We ran r2SCAN+U+rVV10 on KVCl5 (space group Imm2, no. 44) and found that its ΔE_hull is 96 meV atom⁻¹ and its ρ is 1.98 g/cm^3.

When Ba3Tl4Sb4 (space group Immm, no. 71) is calculated with r2SCAN+rVV10, the free-carrier plasma energy without interband screening is 2.46 eV, the smallest eigenvalue of the unscreened plasma frequency tensor is 1.92 eV, the lowest plasmon energy is 10.34 eV, the opaque-surface solar absorptance α_sol is 51 %, the daylight transmission at 10 nm thickness is 23 % and the spectral width of the indefinite-permittivity range is 0.04 eV.

When MgV2O2F8 (space group C2/m, no. 12) is calculated with r2SCAN+rVV10, the shear elastic modulus is 9.2 GPa, the modulus of elasticity is 24.7 GPa, the Poisson's ratio ν is 0.34, the ρ is 2.87 g/cm^3, the K is 21.8 GPa and the Ranganathan–Ostoja-Starzewski anisotropy index is 8.1.

When ordered GaTe0.5Se0.5 (space group P-6m2, no. 187) (+2.4% [11-20] uniaxial strain) is calculated with r2SCAN+D3(BJ), the lowest q = 0 optical phonon frequency ν_opt (minus sign if imaginary) is 17.30 cm-1.

When YAg3Sc2Se6 (space group C2/m) is calculated with DFT (r2SCAN), the m*_DOS (electrons) is 2.0 m_e, the effective density of states in the conduction band at room temperature is 7e+19 cm^-3, the energy difference between the first and second conduction bands is 0.13 eV, the hole effective mass is 0.40 m_e, the density-of-states mass m_d* for holes is 0.71 m_e and the valence band effective density of states N_v at room temperature is 1.5e+19 cm^-3.

When La3Ti2Ge4N11 (space group P4bm, no. 100) is calculated with HSE06, on the structure from r2SCAN, the optical dielectric constant ε_∞ calculated with HSE06 is 5.64.

When Rh2NiIn4 (space group I4/mmm) is calculated with optB86b-vdW, the calculated energy gap is 0.0 eV.

We ran DFT (r2SCAN) on Zr on La's site next to a vacancy of O in hexagonal La2O3 (space group P-3m1) and found that its association energy (Zr(La)^{+} + V(O)^{2+} -> (Zr(La)–V(O))^{3+}, isolated defects minus complex) is 0.55 eV, its association energy (Zr(La)^{+} + V(O)^{+} -> (Zr(La)–V(O))^{2+}, isolated defects minus complex) is 0.33 eV and its association energy (Zr(La)^{+} + V(O)^{0} -> (Zr(La)–V(O))^{+}, isolated defects minus complex) is 0.30 eV.

We ran DFT (r2SCAN) on ZnV2Se4 (space group I41/amd, no. 141) and found that its logarithmic derivative of the magnetic moment with respect to volume is 0.24 and its K is 76.0 GPa.

When C16H13ClO3S (space group P-1, no. 2) is calculated with r2SCAN+rVV10, the cell volume per atom is 10 Å3/atom.

We ran DFT (r2SCAN) on In7Sn (space group Fm-3m, no. 225) and found that its ε_1 at 633 nm is -43 and its imaginary part of the dielectric constant at a wavelength of 633 nm is 18.

We ran DFT (PBEsol) on the (10-12) facet of hexagonal Laves phase MgIr2 and found that its vacuum work function is 4.6 eV.

We ran DFT (r2SCAN) on ScVNi2Sn2 (space group Pmn21, no. 31) and found that its average electron effective mass is 1.40 m_e.

When amorphous Si38Zr36La26 oxide is calculated with r2SCAN+rVV10 (remark: a learned potential made the glass), the mean Born effective charge of lanthanum is 4.16 e, the mean Born effective charge of oxygen is -2.19 e, the mean Born effective charge of silicon is 3.37 e and the mean Born effective charge of zirconium is 4.82 e.

We ran DFT (r2SCAN) on Tl2BaMo2O8 (space group R-3m) (remark: has imaginary modes; without LO-TO splitting) and found that its highest optical phonon frequency at Γ is 912 cm-1.

When HoIr (space group Pm-3m, no. 221) is calculated with revPBE+D3 (remark: 4f moments left out), the net spin moment is 0.0 μB per atom.